DFT results

## (10-2)-oriented Ag2F5 surface in P-1, outermost layer F, subsurface F and F
DFT-r2SCAN results
sphere-integrated magnetisation of the outermost silver atoms: 0.01 μB

## MgRh2Se4 in Fd-3m
DFT-r2SCAN results
me*: 0.39 m_e

## AuCu4Sr in P-6m2
PET-OMat-S (machine-learned potential) results
volume: 17 Å³ per atom

## Ag2Se4W in I-42m
BEEF-vdW results
remark: doubtful: it relaxed to a cell whose proportions differ from the given one's by over 8%
bulk modulus K: 11 GPa

## Sc2AsSe in R3m
DFT-r2SCAN results
shortest Sc–As bond length: 2.65 Å
shortest Sc–Se bond length: 2.81 Å

## Bi2SnS4 in C2/m
r2SCAN+rVV10 results
hole effective mass at 26° from the normal to the ab plane: 0.16 m_e
b-axis hole mass mh,b: 0.63 m_e
effective mass of holes in a direction inclined at 7° to [10−1]: 2.0 m_e

## Rb6Pd2O5 in Cm
DFT-HSE06 results
calculated direct band gap: 1.65 eV
calculated electronic band gap Eg with SOC included: 1.58 eV

## AgGa5Sn in P4/mmm
DFT-r2SCAN results
ε1 at 633 nm: -36
dielectric loss factor ε″ at 633 nm wavelength: 22

## C13H15NO4 in P-1
r2SCAN+rVV10 results
me*: 14.00 m_e

## ZnBiInS4 in Imma
DFT-r2SCAN results
unit cell dimension a: 7.667 Å
length of lattice vector b: 7.770 Å
cell length c: 10.94 Å
density ρ: 5.273 g/cm3
mean nearest-neighbour (NN) spacing: 2.476 Å

## Ba2ZnN2 in I4/mmm, O on N's site
DFT-HSE06 results
remark: further charges may be stable
transition level ε(1+/0) measured from the VBM: 1.26 eV
transition level ε(1+/0) measured down from the CBM: 0.01 eV

## S4SiZn2 in I-42m
DFT-r2SCAN results
Raman shift of the strongest line: 227 cm^-1
percent of the area under the Raman spectrum due to the strongest band: 50
scattering efficiency of the strongest Raman-active phonon: 370 ×10⁻⁹ per cm per sr
differential Raman cross section per unit volume summed over all lines: 750 ×10⁻⁹ per cm per sr
average electronic permittivity εel: 5.12